1. ZnCrO(PO4) in C2/c: r2SCAN+U and HSE06 strongest infrared line 1041 cm-1, strongest infrared line's intensity 1252 km/mol, total infrared intensity 6637 km/mol, highest polar longitudinal frequency 1153 cm-1
2. Hf2Ru3Sb2 in R3m: DFT (r2SCAN) strongest infrared line 187 cm-1, strongest infrared line's intensity 1709 km/mol, total infrared intensity 5038 km/mol, highest polar longitudinal frequency 260 cm-1
3. Hf3GeO8 in I-42m: DFT (r2SCAN) strongest infrared line 569 cm-1, strongest infrared line's intensity 3727 km/mol, total infrared intensity 11243 km/mol, highest polar longitudinal frequency 795 cm-1
4. monoclinic Cu2GeS3: DFT (r2SCAN) strongest infrared line 249 cm-1, strongest infrared line's intensity 266 km/mol, total infrared intensity 1293 km/mol, highest polar longitudinal frequency 408 cm-1
5. LaCuTeS in P21/c: DFT (r2SCAN) strongest infrared line 211 cm-1, strongest infrared line's intensity 342 km/mol, total infrared intensity 1383 km/mol, highest polar longitudinal frequency 291 cm-1
6. Li5GaS4 in P21/m: DFT (r2SCAN) strongest infrared line 396 cm-1, strongest infrared line's intensity 398 km/mol, total infrared intensity 4266 km/mol, highest polar longitudinal frequency 474 cm-1
7. CuIrF6 in P-1: PBEsol+U strongest infrared line 556 cm-1, strongest infrared line's intensity 588 km/mol, total infrared intensity 2090 km/mol, highest polar longitudinal frequency 642 cm-1
8. Rb2MoSe4 in Pnma: r2SCAN+rVV10 and r2SCAN strongest infrared line 350 cm-1, strongest infrared line's intensity 217 km/mol, total infrared intensity 746 km/mol, highest polar longitudinal frequency 368 cm-1